{"formula": "SnOS", "sg": "P-4m2, No. 115", "xc": "PBE+D3(BJ)", "unit cell volume [Å³]": 112.6, "number of atoms in the cell": 6}
{"formula": "roquesite (copper indium sulfide)", "xc": "PET-OMat-S (machine-learned potential)", "unit cell volume (Z = 4) [Å³]": 347.6, "volume per atom [Å³]": 21.72}
{"formula": "Co2Pd", "sg": "I4/mmm, No. 139", "xc": "DFT-r2SCAN", "unit cell volume (Z = 2) [Å³]": 73.98}
{"formula": "CoNi3", "sg": "I4/mmm, No. 139", "xc": "DFT-PBEsol", "unit cell volume (Z = 2) [Å³]": 83.48}
{"formula": "ordered In0.8Ga0.2Sb", "sg": "Imm2, No. 44", "xc": "DFT-PBEsol", "unit cell volume [Å³]": 667.7, "number of atoms in the cell": 20}
{"formula": "Y2InGaO6", "sg": "R3, No. 146", "xc": "DFT-r2SCAN", "unit cell volume (hexagonal axes) [Å³]": 385.1, "number of formula units Z": 3}
{"formula": "DyFe4Zn2Si4", "sg": "I-42m, No. 121", "xc": "DFT-PBE", "unit cell volume [Å³]": 326.7, "number of formula units Z": 2}
{"formula": "Pd2Cu3", "sg": "C2/m", "xc": "SG4", "unit cell volume (10 atoms) [Å³]": 127.5}
{"formula": "BaAg2", "sg": "P6/mmm, No. 191", "xc": "DFT-r2SCAN", "unit cell volume (3 atoms) [Å³]": 89.22}
{"formula": "strontium zirconate", "sg": "P4/mbm, No. 127", "xc": "rigid-ion Morse (force field)", "unit cell volume (Z = 2) [Å³]": 141.2}
{"formula": "ZnLaPtAu", "sg": "R3m, No. 160", "xc": "DFT-r2SCAN", "unit cell volume (hexagonal axes, 12 atoms) [Å³]": 257.6}
{"formula": "Mo3Ag", "sg": "Pm-3m, No. 221", "xc": "DFT-PBEsol", "unit cell volume (Z = 1) [Å³]": 61.55, "volume per atom [Å³]": 15.39}
{"formula": "YRuGa3", "sg": "Pm-3m", "xc": "DFT-r2SCAN", "unit cell volume [Å³]": 260.6, "number of formula units Z": 3, "volume per atom [Å³]": 17.37}
{"formula": "Cs3AgBr2", "sg": "I4/mmm, No. 139", "xc": "DFT-PBEsol", "unit cell volume [Å³]": 574.4, "number of formula units Z": 2, "volume per atom [Å³]": 47.87}
{"formula": "TaNbO5", "sg": "C2/m, No. 12", "xc": "DFT-PBE", "unit cell volume [Å³]": 394.8, "number of formula units Z": 4}
{"formula": "Ba2IrPdAl4", "sg": "Amm2, No. 38", "xc": "DFT-r2SCAN", "unit cell volume (Z = 2) [Å³]": 389.8, "volume per atom [Å³]": 24.36}
{"formula": "CaPdH", "sg": "Pmma, No. 51", "xc": "DFT-r2SCAN", "unit cell volume [Å³]": 90.84, "number of atoms in the cell": 6}
{"formula": "cuprous oxide", "sg": "Pn-3m, No. 224", "xc": "r²SCAN+rVV10", "unit cell volume [Å³]": 75.78, "number of formula units Z": 2}
{"formula": "Ti2In", "sg": "Cmcm, No. 63", "xc": "MACE-MPA-0 (machine-learned potential)", "unit cell volume [Å³]": 223.1, "number of atoms in the cell": 12}
{"formula": "ordered LiCl0.75I0.25", "sg": "R-3m, No. 166", "xc": "DFT (LDA)", "unit cell volume (hexagonal axes) [Å³]": 431.6, "number of atoms in the cell": 24}
{"formula": "FePb2C6As6", "sg": "P-31m, No. 162", "xc": "DFT (LDA)", "unit cell volume [Å³]": 294.8, "number of formula units Z": 1, "volume per atom [Å³]": 19.65}
{"formula": "LiAgSc2S4", "sg": "I-4", "xc": "DFT-r2SCAN", "unit cell volume [Å³]": 376.0, "number of atoms in the cell": 16}
{"formula": "MgZnO2", "sg": "C2/m, No. 12", "xc": "PET-MAD-S 1.6 (machine-learned potential)", "unit cell volume [Å³]": 304.0, "number of formula units Z": 8}
{"formula": "Ag2CaH2Cl2", "sg": "P4/mmm", "xc": "PET-MAD-S 1.6+D3(BJ) (machine-learned potential)", "unit cell volume [Å³]": 146.8, "number of formula units Z": 1}